Calculated properties

Crystal, Space group, Case, Theory, Remark, Result
monoclinic Pd₆CuSb, "C2/m, monoclinic", -, DFT-r2SCAN, -, Pd 4d orbital occupancy per atom 9.4; occupied Pd 4d band center relative to the Fermi level -2.65 eV; Cu 3d orbital occupancy per atom 9.8; occupied Cu 3d band center relative to the Fermi level -1.91 eV; Sb 5s orbital occupancy per atom 1.5; occupied Sb 5s band center relative to the Fermi level -10.29 eV
tetragonal HfTa₇Ge₈As₇Se, "P4mm, tetragonal", -, DFT-r2SCAN, -, formation enthalpy -0.44 eV/atom
La4CICl4, C2/m, -, r²SCAN+rVV10, -, total spin magnetic moment with spin-orbit coupling 0.58 μB per formula unit
trigonal ordered CuGa₀.₅Al₀.₅O₂, "P3̄m1, trigonal", "Mg(Al) center, in the growth limit that most favours this defect", r²SCAN with HSE06 band edges, further charges may be stable, formation energy with the Fermi level at midgap -0.23 eV
LaNi4Al, Cmmm, -, DFT-r2SCAN, -, reflectance at 450 nm 53 %; reflectance at 550 nm 59 %; reflectance at 633 nm 62 %; reflectance at 650 nm 62 %
monoclinic CrU₂Se₆, "P2₁/c, monoclinic", -, DFT-r2SCAN, -, Drude plasma frequency 1.25 eV; √⟨v_F²⟩ 1.84 ×10⁵ m/s; bulk resistivity × electron mean free path 71.0 ×10⁻¹⁶ Ω m²; minimum plasma energy ħω_p 0.86 eV; maximum plasma frequency 1.51 eV; best-axis ρλ 55.3 ×10⁻¹⁶ Ω m²
orthorhombic SrNi₄P₂, "Cmmm, orthorhombic", -, DFT-r2SCAN, -, bare conduction-electron plasma energy E_p 4.03 eV; smallest eigenvalue of the unscreened plasma frequency tensor 3.54 eV; lowest bulk plasmon energy 15.85 eV; LSPR quality factor −ε′/ε″ (λ = 633 nm) 0.23; percentage of solar radiation absorbed by an opaque slab 42 %; daylight transmittance of a 10 nm film 33 %
orthorhombic La₃InTe₆, "Cmc2₁, orthorhombic", -, r²SCAN+rVV10 shifted to the HSE06 gap, -, computed optical absorption onset relative to E_g 0.26 eV; direct absorption edge (α = 10 μm⁻¹) 2.42 eV; α_dir(589 nm) 5.5 per μm; ideal PCE at 0.5 μm absorber thickness (direct transitions only) 21.8 %
Sc3IrCu2, P-3m1, -, DFT-r2SCAN, -, G 47.8 GPa; Young's modulus E 127 GPa; lateral contraction ratio ν 0.32; density 7.48 g cm⁻³; bulk modulus 119 GPa; Ranganathan–Ostoja-Starzewski anisotropy index 0.23
triclinic Na₆UMo₄O₁₈, "P1̄, triclinic", -, r²SCAN shifted to the HSE06 gap, -, direct absorption edge (α = 1 μm⁻¹) 4.32 eV; computed optical absorption onset relative to E_g 0.05 eV; direct absorption edge (α = 10 μm⁻¹) 4.65 eV; α_dir(589 nm) 0.00 per μm; ideal PCE at 0.5 μm absorber thickness (direct transitions only) 0.0 %
delta-germanium disulphide, -, "As(Ge) center, in the growth limit that most favours this defect", r²SCAN+rVV10 with HSE06 band edges, -, formation energy with the Fermi level at midgap 1.18 eV
orthorhombic vanadium(II) sulfide, "Cmcm, orthorhombic", -, DFT-r2SCAN, -, ⟨V_Bader⟩(V) 10.5 Å3; ⟨V_Bader⟩(S) 20.8 Å3